ZnS (P3m1)
functional: r2SCAN
elastic tensor component C11: 130 GPa
elastic tensor component C12: 60.0 GPa
elastic tensor component C13: 45.1 GPa
elastic tensor component C33: 146 GPa
elastic tensor component C44: 30.8 GPa
elastic tensor component C14: 0.0 GPa

Bi3Te2Se2 (C2/m)
functional: r2SCAN+rVV10
elastic tensor component C11: 52.0 GPa
elastic tensor component C12: 37.8 GPa
elastic tensor component C13: 23.4 GPa
elastic tensor component C22: 51.8 GPa
elastic tensor component C23: 24.9 GPa
elastic tensor component C33: 40.7 GPa

Hf3NbZn8 (R3m)
functional: r2SCAN
elastic tensor component C11: 232 GPa
elastic tensor component C12: 82.2 GPa
elastic tensor component C13: 76.7 GPa
elastic tensor component C33: 231 GPa
elastic tensor component C44: 73.3 GPa
elastic tensor component C14: 3.2 GPa

C5H9Al3FN2O12P3 (P-1)
functional: r2SCAN+rVV10
elastic tensor component C24: 21.8 GPa
elastic tensor component C25: 0.9 GPa
elastic tensor component C26: -12.4 GPa
elastic tensor component C34: 17.6 GPa
elastic tensor component C35: 8.6 GPa
elastic tensor component C36: -6.6 GPa

Sr5Si2N6 (C2/c)
functional: r2SCAN
elastic tensor component C11: 165 GPa
elastic tensor component C12: 67.2 GPa
elastic tensor component C13: 50.5 GPa
elastic tensor component C22: 103 GPa
elastic tensor component C23: 75.1 GPa
elastic tensor component C33: 171 GPa

BaVSi2O7 (Cmcm)
functional: r2SCAN+U
elastic tensor component C44: 38.4 GPa
elastic tensor component C55: 76.7 GPa
elastic tensor component C66: 30.5 GPa

SrYCu2O5 (P4/mmm)
functional: r2SCAN
elastic tensor component C11: 284 GPa
elastic tensor component C12: 182 GPa
elastic tensor component C13: 64.7 GPa
elastic tensor component C33: 203 GPa
elastic tensor component C44: 43.4 GPa
elastic tensor component C66: 120 GPa

chalcopyrite GaAs0.5P0.5
functional: r2SCAN
elastic tensor component C11: 130 GPa
elastic tensor component C12: 55.2 GPa
elastic tensor component C13: 55.5 GPa
elastic tensor component C33: 129 GPa
elastic tensor component C44: 66.8 GPa
elastic tensor component C66: 66.5 GPa